Computed values

| Crystal | Space group | Functional | Weighted surface energy of the Wulff shape [J/m^2] | Fractional area of the dominant set of symmetry-equivalent faces on the Wulff polyhedron [%] | Wulff shape flatness | Crystal elongation from the Wulff construction | Sphericity Ψ of the equilibrium particle shape | Formation energy E_f of 5 nm NPs [eV per atom] |
|---|---|---|---|---|---|---|---|---|
| tetragonal Fe4Ni15Sn | P4/m | DFT-r2SCAN | 2.18 | 60 | 1 | 1.032 | 0.94 | 0.079 |
| monoclinic Sc2Te3 | C2/m | r2SCAN+rVV10 | 0.40 | 45 | 2.15 | 1.08 | 0.81 | -1.281 |